Simulation summary

1. Mo1 O6 Rh2 (P42/mnm, #136): r²SCAN total magnetic moment 0.00 μB per formula unit
2. MnFe2Zn (P4/mmm): HSE total magnetic moment 4.72 μB per formula unit
3. Cu1 Ga1 Ti1 (F-43m, #216): r²SCAN total magnetic moment 0.00 μB per formula unit
4. As4 Cd7 P12 Sb1 Si8 (P1, #1): r2SCANh total magnetic moment 0.00 μB per formula unit